Calculated properties

When ordered BeSn0.5Si0.5P2 (I-4, No. 82) (under biaxial strain of +3% in the (001) plane) is calculated with DFT-PBEsol, the lowest ω_opt(Γ) (< 0 if imaginary) is 130.4 1/cm.
We ran HISS on AgZnVO4 (I-4, No. 82) (under biaxial strain of +0.8% in the (100) plane) and found that its lowest ω_opt(Γ) (< 0 if imaginary) is 65.89 1/cm.
When Zr5Cd (Cmmm, No. 65) is calculated with DFT-PBEsol, the lowest ω_opt(Γ) (< 0 if imaginary) is 104.3 1/cm.
We ran PET-OMat-S+D3(BJ) (machine-learned potential) on rutile germanium dioxide (P4_2/mnm, No. 136) and found that its lowest ω_opt(Γ) (< 0 if imaginary) is 115.3 1/cm.
When ordered In0.5GaAl0.5NAs (Pm, No. 6) is calculated with PET-MAD-S 1.6 (machine-learned potential), the lowest ω_opt(Γ) (< 0 if imaginary) is 64.61 1/cm.
When Pd5Si (R32, No. 155) is calculated with PET-OMat-S (machine-learned potential), the lowest ω_opt(Γ) (< 0 if imaginary) is -50.08 1/cm.
We ran DFT (LDA) on PbAs2Te4 (R-3m, No. 166) and found that its lowest ω_opt(Γ) (< 0 if imaginary) is 42.18 1/cm.
We ran GFN1-xTB (tight binding) on RhCu7 (Fm-3m) and found that its lowest ω_opt(Γ) (< 0 if imaginary) is 69.61 1/cm.
We ran DFT-PBEsol on Ga2Al2BP5 (R3m, No. 160) and found that its lowest ω_opt(Γ) (< 0 if imaginary) is 57.60 1/cm.
When TeOF2 (Pca21) is calculated with HSE06+D3(BJ), the lowest ω_opt(Γ) (< 0 if imaginary) is 28.83 1/cm.
When NiRhF6 (R-3, No. 148) is calculated with DFT-PBEsol, the lowest ω_opt(Γ) (< 0 if imaginary) is 140.7 1/cm.
We ran SevenNet-0 (machine-learned potential) on VSn3 (I4/mmm) and found that its lowest ω_opt(Γ) (< 0 if imaginary) is -86.11 1/cm.